First-principles data

Compound; Symmetry; System; Theory; Result
WGaBr6; #216; -; PBEsol; density of states within about 0.2 eV of the Fermi level 0.815 states/eV per atom
NbW3Mo2; #74; (110) surface, 6.1 Å thick layer; r2SCAN; density of states within about 0.2 eV of the Fermi level 0.919 states/eV per atom
CuV3(PO4)6; R3; O 1s core level, reference: IrO2, in space group 136; r2SCAN; "binding energy from the valence band top 528.56 eV; binding energy shift -1.44 eV; initial state part of the shift -2.97 eV; screening part of the shift 1.53 eV"
In0.125Al0.6875Ga0.1875As–In0.25Ga0.75As0.0625P0.9375 heterointerface, (001) orientation, at the in-plane lattice constant of In0.3125Al0.6875P; -; -; HSE06 with spin–orbit coupling; "electron barrier from the first layer into the second 0.139 eV; hole barrier from the first layer into the second 0.145 eV; computed first layer's gap 1.78 eV; computed second layer's gap 2.07 eV"